Computed values

At the HSE06 level, Zr2NiAg (#225) (remark: doubtful: it includes the strain energy of another functional's geometry) shows an E_f of 0.00 eV per atom.
At the r2SCAN level, ScVRh2Sb2 (#31) shows an E_f of -0.82 eV per atom.
According to r2SCAN, MoAg (#166) has an E_f of 0.55 eV per atom.
At the r2SCAN level, Ni3Si4 (C2/m) shows an E_f of -0.36 eV per atom.
According to r2SCAN, Hf4Ta2Nb2Si3Ge (#5) has an E_f of -0.71 eV per atom.
At the r2SCAN level, Ti3Zn2N (#213) shows an E_f of -0.84 eV per atom.
According to WC, K2SrPbSi2O7 (P3) (remark: doubtful: it includes the strain energy of another functional's geometry) has an E_f of -2.41 eV per atom.
According to PBEsol, Al8CoPtNi2 (#12) has an E_f of -0.44 eV per atom.